At the HSE06 level, KInTe2 (#140) shows a calculated band gap of 1.8 eV.
At the Boltzmann equation in PET-MAD, on a structure that the potential relaxed and DFT didn't level, CuGa3As2Te2 (#115) (temperature: 300) shows an average phonon thermal conductivity at 300 K from Boltzmann transport with an ML potential of 12.91 W m⁻¹ K⁻¹, a BTE-calculated κ_latt in the direction of easiest heat flow at 300 K (ML interatomic potential) of 14.57 W m⁻¹ K⁻¹, a lowest directional lattice thermal conductivity at 300 K from the Boltzmann transport equation with a machine-learning interatomic potential of 9.59 W m⁻¹ K⁻¹, a ratio of κ_L along the most conductive direction to that along the least conductive at 300 K (Boltzmann transport, ML interatomic potential) of 1.52, a κ_L,avg (300 K, isotopically pure, BTE, MLIP) of 13.24 W m⁻¹ K⁻¹ and an avg. phonon linewidth/frequency (300 K, BTE, ML potential) of 0.70 %.